First-principles data

Np2 Te6 Tl3 Y1 in C2/m; r2SCAN+rVV10; energy of formation: -1.09 eV per atom
HfSiO4 in I41/amd, Ti on Hf's site next to a vacancy of Si; DFT-HSE06 (remark: Ti_Hf–v_Si can rearrange into a lower defect; v_Si can rearrange into a lower defect); binding energy (positive if they attract) (Ti_Hf(0) + v_Si(-1) → Ti_Hf–v_Si(-1)): 0.87 eV; binding energy (positive if they attract) (Ti_Hf(0) + v_Si(-3) → Ti_Hf–v_Si(-3)): 1.30 eV
film of Fddd BaAu2P4(001) on C2/m Ca3V2O8(11-2); r2SCAN+rVV10; shortest distance across: 1.71 Å
GeAs3Se6 in R3; r2SCAN, for the best-conducting or the mean polarisation; photon energy at which transitions between bands give an ε2 of 1 for the best-conducting or the mean polarisation: 0.43 eV
Ag1 O6 Os1 Ta1 in P312, +2% equibiaxial strain in (0001), other strain components zero; OFR2; density of states within about 0.2 eV of the Fermi level: 0.357 states/eV per atom; spin polarisation near the Fermi level: 64.88 %; largest spin moment on one atom: 1.360 μB
O8 Pb5 Te1 in P21/c; DFT-HSE06; calculated least direct gap: 3.38 eV; calculated band gap with spin-orbit coupling: 3.02 eV; calculated least direct gap with spin-orbit coupling: 3.23 eV
Al1 Ga1 Na2 O4 in I-4; DFT-r2SCAN; field gradient Vzz (Ga): 2.16 ×10²¹ V/m²; field gradient's asymmetry (Ga): 0.00; quadrupole coupling size (Ga): 8.94 MHz; highest NQR line (Ga): 4.47 MHz; field gradient Vzz (Al): 0.84 ×10²¹ V/m²; field gradient's asymmetry (Al): 0.00
Cu(111)/ML MoTe2; r2SCAN+rVV10; unrelaxed work of separation: 1.06 J/m²; spacing: 2.53 Å; work function of the contact: 4.77 eV; change of vacuum level on adding the sheet: -0.542 eV
Ge2 Ir1 Pd1 Sr1 in I-4m2; DFT-r2SCAN; resistivity times mean free path along worst axis: 21.4 ×10⁻¹⁶ Ω m²
Cr1 O8 V1 Y2 in F222; r2SCAN+U and HSE06; static permittivity: 12.3
Ag4 Sn1 Zn5 in Immm; DFT-r2SCAN; electrons per atom (filled shells, Ag 4d): 9.9; band centre from the Fermi level (filled shells, Ag 4d): -5.22 eV; electrons per atom (filled shells, Zn 3d): 10; band centre from the Fermi level (filled shells, Zn 3d): -7.83 eV; electrons per atom (filled shells, Sn 5s): 1.8; band centre from the Fermi level (filled shells, Sn 5s): -7.20 eV
Ca2 Hf1 P4 Zr1 in P2/m; DFT-r2SCAN; wavelength (dip in reflectance): 420 nm; reflectance (dip in reflectance): 26 %
CsAuGeS4 in P42/mnm; DFT-r2SCAN; bulk modulus: 13 GPa
Al3 Fe3 Mn2 in Immm; DFT-r2SCAN; shear modulus: 47.5 GPa; Young's modulus: 126 GPa; Poisson ratio: 0.32; density: 5.66 g/cm³; hydrostatic bulk modulus: 118 GPa; universal anisotropy index: 22
Ge1 Li2 S2 Se2 Sr1 in C2, -1% biaxial strain parallel to (001); DFT-PBEsol (remark: without LO-TO splitting); top optical phonon: 392 cm⁻¹
Ba5 I3 P5 in C2/m; r2SCAN+rVV10; nearest neighbours (P–P): 2.15 Å; nearest neighbours (Ba–P): 3.02 Å; nearest neighbours (Ba–I): 3.47 Å